MoW2Ta (Pm) by EAM (force field) → unit cell volume 65.14 Å³, number of formula units Z 1
HfSiO4 (Fmmm) by GGA-PBEsol → conventional cell volume 1145 Å³, number of atoms in the cell 48, volume per atom 23.86 Å³
MgGeS2 (P4/mmm) by r²SCAN → volume of the conventional unit cell (Z = 1) 74.34 Å³
Ba2SiS4 (P21/m) by r²SCANh → volume of the unit cell 381.9 Å³, number of formula units Z 2
Ta3CoS6 (P6_322) by r²SCAN+rVV10 → conventional cell volume (Z = 2) 341.4 Å³
K5CuSb2 (R-3m) by HSEsol → volume of the unit cell (hexagonal axes) 839.5 Å³, number of formula units Z 3
GaAlSrB2O7 (R3) by HSE → cell volume (hexagonal axes) 515.3 Å³, number of formula units Z 3, volume per atom 14.31 Å³
Zr4P5Se3 (P4mm) by r²SCAN+rVV10 → cell volume V 214.9 Å³, number of formula units Z 1, volume per atom 17.91 Å³
AlGa3N4 (Cm) by GGA-PBE → conventional cell volume 183.6 Å³, number of formula units Z 2
ZrHf3O (R-3) by r²SCAN → unit cell volume (hexagonal axes) 1661 Å³, number of atoms in the cell 90
Ru2O6S (P4_2/mbc) by r²SCAN+rVV10 → unit cell volume 415.8 Å³, number of atoms in the cell 36, volume per atom 11.55 Å³
U2CsS4 (P2/m) by r²SCAN+rVV10 → cell volume (Z = 1) 234.4 Å³, volume per atom 33.49 Å³
AgSr2P (R-3m) by PET-OMat-S (machine-learned potential) → volume of the conventional unit cell (hexagonal axes, Z = 3) 402.4 Å³
TiGdNaO4 (Pbcm) by r²SCAN → unit cell volume 353.4 Å³, number of formula units Z 4
Cs3SbAsBr9 (P3m1) by TPSS → volume of the conventional unit cell (14 atoms) 560.6 Å³, volume per atom 40.04 Å³
CdGe4Te5 (I4/mmm) by HSEsol → conventional cell volume 517.4 Å³, number of atoms in the cell 20